DFT results

DFT (r2SCAN) predicts that intermetallic SrPd2Al3 (Cmcm, #63) has a worst-axis ρ0λ of 22.5 ×10⁻¹⁶ Ω m².
DFT (r2SCAN) gives intermetallic Y3RuIn3Sn2 (P-62m, #189) a worst-axis ρ0λ of 60.8 ×10⁻¹⁶ Ω m².
DFT (r2SCAN) gives intermetallic CoRh9Pt2 (P4/mmm, #123) a worst-axis ρ0λ of 6.78 ×10⁻¹⁶ Ω m² and a spin polarization of the current of -10 %.
DFT (r2SCAN) predicts that potarite (HgPd) (P4/mmm, #123) has a worst-axis ρ0λ of 15.0 ×10⁻¹⁶ Ω m².
DFT (r2SCAN) predicts that Ti3PtN (I4/mcm) has a worst-axis ρ0λ of 34.3 ×10⁻¹⁶ Ω m².
DFT (r2SCAN) predicts that Mg2NiSn (P63/mmc) has a worst-axis ρ0λ of 37.0 ×10⁻¹⁶ Ω m².
DFT (r2SCAN) predicts that intermetallic Zr5Ni2Pt (I4/mcm, #140) has a worst-axis ρ0λ of 34.4 ×10⁻¹⁶ Ω m².
DFT (r2SCAN) predicts that ScMn6Ge6 (Immm) has a worst-axis ρ0λ of 28.7 ×10⁻¹⁶ Ω m² and a spin polarization of the current of 16 %.